Simulation summary

ScGa3O6 (R3); DD-r²SCANH with spin-orbit coupling; DD-r2SCANH minimum direct gap minus fundamental gap 0.13 eV
Fe(SO4)F (C2/c); r²SCAN+U; current spin polarization along the optimal direction 0.0 %; max. AM spin splitting 0.00 eV; average AM spin splitting 0.000 eV; stabilization energy of the best altermagnetic state over the best non-altermagnetic state -5.1 meV per magnetic atom
InTaO4 (Cmmm), -2% (100) biaxial strain; PBE0@PBE; theoretical Eg (direct) 5.002 eV
Tl2UO4 (P-3m1); r²SCAN+rVV10; net magnetic moment μ 0.00 μB per atom
La2H2Se (P-3m1); r2SCAN; crystal density 5.80 g/cm3; decomposition energy (negative if stable) -21 meV atom⁻¹; cohesion energy 4.38 eV atom⁻¹; electronic density of states at the Fermi level N(EF) 0.19 per eV per atom
Heusler ScPd2Sn; r2SCAN; density of states within about 0.2 eV of the Fermi energy 0.452 states/eV per atom; mean Fermi velocity ⟨vF⟩ 5.299 10⁵ m/s
Zn2STe (R3m), (11-20) surface, 6.1 Å film; HSE06@PBE; E_vac − E_CBM 3.48 eV
Mg2NiSi (P6_3/mmc); r2SCAN; net magnetic moment μ 0.00 μB per atom
ScInN2 (P-4m2); r2SCAN; electron effective mass 0.28 m_0
Al3NPSb (P3m1), +1.5% uniaxial strain along [11-20]; TPSS; volume per atom 19.3 Å³/atom
MgZnO2 (R3m); PET-OMAD-S (machine-learned potential); lowest zone-center optical phonon frequency (negative if imaginary) 115.1 1/cm
Zn2PI (R3m), nanosheet, 3L; PBE+D3(BJ); cleaving energy 0.34 J m⁻²
Cs5KAu4 (I4/m); PBE; volume per atom 56.6 Å³/atom
HfZrS6 (Pm), nanosheet, 2L; PBE+D3(BJ); cleaving energy 0.41 J m⁻²
ScAgSe2 (P-3m1), +0.75% (0001) biaxial strain; PBEsol; lowest zone-center optical phonon frequency (negative if imaginary) 61.33 1/cm; Tr(κL)/3 at 300 K 1.153 W m-1 K-1; lattice thermal conductivity perpendicular to the c axis at 300 K 1.292 W m-1 K-1; c-axis κ_lat at 300 K 0.876 W m-1 K-1; average lattice thermal conductivity of the isotopically pure crystal at 300 K 1.155 W m-1 K-1
CuZn4 (P-3m1); r2SCAN; volume per atom 13.4 Å³/atom